Computed values

1. Rb2TaSCl5 in I4mm: r2SCAN+rVV10 shortest Ta–S distance 2.20 Å, shortest Ta–Cl distance 2.40 Å, shortest Rb–S distance 3.47 Å
2. Mg2CdTeSe2 in Cmc2_1: B3LYP ion-clamped dielectric constant 5.06, minimum optical phonon frequency at q = 0 45 cm-1, highest Γ-point phonon frequency including LO–TO splitting 304 cm-1
3. β-tungsten monoboride in Cmcm, -2.4% uniaxial strain along [010]: HSE06 lowest zone-centre optic mode frequency (negative when imaginary) 170.0 cm-1
4. Ba3Fe2InO8 in P-3m1: r2SCAN+U bulk modulus K 94 GPa